crystal & space group & functional & result \\
\hline
HfPd$_{9}$In$_{2}$ & P4/mmm, tetragonal & r2SCAN & volume of the unit cell (Z = 1) 191.3 Å³ \\
PtPdSi$_{2}$ & Pmc2$_{1}$, orthorhombic & PBEsol & volume of the unit cell (8 atoms) 118.2 Å³ \\
K2MgV4O12 & P213 & r2SCAN & volume of the unit cell 1081 Å³; number of atoms in the cell 76 \\
Li3MnC & P4/nmm & r2SCAN & volume of the unit cell (10 atoms) 126.2 Å³ \\